Computed values

According to r2SCAN, tetragonal Sc<sub>3</sub>NiZn<sub>2</sub> (space group P4/mmm) has a shear modulus μ of 47.2 GPa, a tensile modulus of 121 GPa, a Poisson's ratio (μ) of 0.28, a crystallographic density D<sub>x</sub> of 5.14 g/cm3, an incompressibility K of 91.5 GPa and a universal anisotropy index A^U of 0.66.
At the r2SCAN level, tetragonal Hf<sub>9</sub>InAl<sub>2</sub> (space group P4/mmm) shows a CIE L* of 82, a redness (a*) of -1, a CIELAB yellow-blue coordinate b* of 5 and a colour coordinate C* (CIELAB) of 5.
According to r²SCAN with HSE06 band edges, an antimony-on-germanium substitution in tetragonal Ca<sub>2</sub>Ge<sub>7</sub>O<sub>16</sub> (space group P-4b2) (site 8i at 0.07 0.19 0.49) (remark: further charges may be stable) has a 300 K emission peak width (FWHM) for capture of a VBM hole by the -1 charge state of 0.77 eV.
According to r2SCAN, Cu2ZnAlSe4 (space group I-42m) has an occupied Se 4p band centre relative to E<sub>F</sub> of -3.22 eV.
At the vdW-DF3-opt1 level, Y3Zn2Ga4 (space group C2/m) shows a N(E) within ~0.4 eV of E<sub>F</sub> of 0.507 states/eV per atom.
At the r²SCAN+rVV10 level, monoclinic C<sub>8</sub>H<sub>14</sub>O<sub>10</sub>S<sub>2</sub> (space group P2<sub>1</sub>) shows a volume of 9 Å^3/atom.
According to r²SCAN+rVV10, triclinic C<sub>16</sub>H<sub>13</sub>BrN<sub>4</sub>O<sub>4</sub>S (space group P-1) has a ΔE(VB1–VB2) of 0.02 eV.
According to r2SCAN, monoclinic Zr<sub>4</sub>Co<sub>2</sub>In<sub>4</sub>Sn (space group P2/m) has a magnetization M of 0.0 Bohr magnetons per atom.
At the r2SCAN level, CaGa8 (space group I4/mmm) shows a hyperbolic bandwidth of 0.00 eV and an average interband ε₂ between 800 and 2500 nm of 95.
According to r2SCAN, tetragonal NbSiO<sub>4</sub> (space group I4<sub>1</sub>/amd) has a m<sub>h</sub> (∥ ab) of 1.3 m₀ and a hole mass parallel to the c-axis of 3.5 m₀.
According to r2SCAN, CrRu3P2 (space group Pmc21) has a highest spin moment in any atom-centred sphere of 2.93 Bohr magnetons, a mean spin-splitting energy over the uppermost 1 eV of the occupied bands of 0.037 eV, a mean spin splitting ⟨ΔE<sub>s</sub>⟩ of the empty bands (lowest 1 eV) of 0.048 eV, a largest transport spin polarization of 12 % and an energy of the lowest competing magnetic order relative to the lowest altermagnetic order of 34 meV per magnetic atom.
According to PET-OMAD-S (machine-learned potential), trigonal Li<sub>3</sub>YSc<sub>2</sub>S<sub>3</sub>Te<sub>3</sub> (space group P31m) (-1.6% biaxial strain in the (10-10) plane) has a lowest zone-center optical phonon frequency (negative if imaginary) of 57.94 cm⁻¹.
According to r2SCAN, monoclinic Pb<sub>2</sub>TeO<sub>5</sub> (space group C2/c) has a single-axis rms displacement u<sub>rms</sub> (Pb, 0 K) of 0.036 Å, a single-axis rms displacement u<sub>rms</sub> (Te, 0 K) of 0.030 Å and a single-axis rms displacement u<sub>rms</sub> (O, 0 K) of 0.061 Å.
At the LDA level, InGaAl2N4 (space group C2/m, No. 12) (at 8 GPa) shows a calculated E<sub>g</sub> of 2.2 eV.
According to HISS, the orthorhombic BiMnO<sub>3</sub> (100) surface (space group Pnma) (11.2 Å film) (remark: doubtful: this k-mesh is coarse for a metal) has a surface ionization potential of 6.3 eV.
According to rev-vdW-DF2, 2H-SiC (space group P6<sub>3</sub>mc) (+3% shear strain between [1-100] and [11-20]) has a strain-induced change in total energy of 5.791 meV atom⁻¹ and a shearing stress of 5.920 GPa.
According to r²SCAN+rVV10, tetragonal AsTe (space group I4/mmm) has an average atomic basin volume of arsenic from Bader analysis of 23.9 Å^3 and an average atomic basin volume of tellurium from Bader analysis of 29.9 Å^3.
According to r²SCAN+rVV10, non-crystalline 48.8SnO2-22In2O3-29.3SiO2 (mol%) (remark: a learned potential made the glass) has a harmonic heat capacity at 500 K of 0.491 J/g·K and a harmonic heat capacity at 600 K of 0.511 J/g·K.
At the r²SCAN+U+rVV10 shifted to the HSE06 gap level, monoclinic FeF<sub>3</sub> (space group C2/m) shows a n(589 nm, E ⊥ ab) of 1.52, a refractive index n<sub>a</sub> at 589 nm of 1.60 and a refractive index at 589 nm for light polarized along b of 1.60. Experiment gives FeF3 (R-3c) a refractive index of 1.541 (at 589 nm, in the basal plane).
According to r²SCAN+rVV10, tetragonal Sr<sub>4</sub>As<sub>2</sub>O(110) deposited on orthorhombic Rb<sub>2</sub>Se<sub>3</sub>(110) has a work of separation of 0.66 J/m^2, a d<sub>min</sub> (film–substrate) of 2.47 Å and an interface dipole of -1.10 eV.
According to r2SCAN, hexagonal MoNiP<sub>2</sub> (space group P6<sub>3</sub>/mmc) has an imaginary part of the interband dielectric function at 0.5 eV of 29, an imaginary part of the interband dielectric function at 0.75 eV of 33, an imaginary part of the interband dielectric function at 1 eV of 26, an imaginary part of the interband dielectric function at 1.25 eV of 20, an imaginary part of the interband dielectric function at 1.5 eV of 19 and an imaginary part of the interband dielectric function at 2 eV of 21.
According to r²SCAN+rVV10, rhombohedral Ti<sub>2</sub>NiRhSb<sub>2</sub> (space group R3m) has a crystallographic density D<sub>x</sub> of 7.70 g/cm3, a signed distance to the hull of all other phases (positive above) of 49 meV atom⁻¹, an energy of cohesion of 5.08 eV atom⁻¹ and a N(E<sub>F</sub>) of 0.60 per eV per atom.
At the r2SCAN level, tetragonal Mg<sub>2</sub>PtAu (space group P4/mmm) shows an abs. cross section per particle volume (small sphere in water, 400–700 nm) of 16 μm²/μm³ and an abs. cross section per particle volume (small sphere in water, 700–1350 nm) of 2.7 μm²/μm³.
According to r2SCAN, cubic Sr<sub>4</sub>CuTi<sub>3</sub>O<sub>12</sub> (space group Im-3m) has an average net Bader charge per Sr atom of 1.63 e, an average net Bader charge per Cu atom of 1.52 e, an average net Bader charge per Ti atom of 2.32 e and an average net Bader charge per O atom of -1.25 e.
At the r²SCAN+U level, triclinic CuMn<sub>2</sub>(PO<sub>4</sub>)<sub>3</sub> (space group P-1) shows a shear modulus μ of 47.3 GPa, a tensile modulus of 119 GPa, a Poisson's ratio (μ) of 0.26, a crystallographic density D<sub>x</sub> of 3.66 g/cm3, an incompressibility K of 76.9 GPa and a universal anisotropy index A^U of 1.0.
According to r²SCAN+rVV10, B2 ErMg(100) deposited on tetragonal AlInAs<sub>2</sub>(001) [zincblende (100)] (remark: this method failed a lab check: work of separation) has a work of separation of 2.61 J/m^2.
According to r²SCAN+rVV10, orthorhombic Ba<sub>5</sub>Bi<sub>2</sub>S<sub>2</sub> (space group Cmc2<sub>1</sub>) has a volume of 41 Å^3/atom.
According to r²SCAN+rVV10, a neutral copper vacancy defect in tetragonal TlCuSe (space group P4/nmm) (24-atom cell, from the pure elements) has a formation energy E<sub>f</sub> of 0.1 eV.
At the HSE06 level, rhombohedral AlB<sub>6</sub>N<sub>7</sub> (space group R3) shows a volume of 10 Å^3/atom.
At the r2SCAN level, Ba3Zn4Al2 (space group C2/m) shows a stiffness coefficient c<sub>44</sub> of 22.8 GPa, a stiffness coefficient c<sub>55</sub> of 11.9 GPa, a stiffness coefficient c<sub>66</sub> of 11.7 GPa, a stiffness coefficient c<sub>15</sub> of -5.3 GPa, a stiffness coefficient c<sub>25</sub> of 4.6 GPa and a stiffness coefficient c<sub>35</sub> of -0.6 GPa.
At the HSE06 level, a sulfur-on-zirconium substitution in ZrO<sub>2</sub> glass (mean over sites) (remark: this method failed its lab check; a learned potential made the glass) shows a transition level ε(2+/0) measured from the VBM of 2.62 eV and a transition level ε(2+/0) measured down from the CBM of 2.59 eV.
At the r²SCAN+U level, monoclinic Ba<sub>2</sub>Co(BO<sub>3</sub>)<sub>2</sub> (space group C2/m) (at 300 K) shows a phonon frequency below which 50% of the heat is carried of 60 cm⁻¹ and a phonon frequency below which 90% of the heat is carried of 221 cm⁻¹.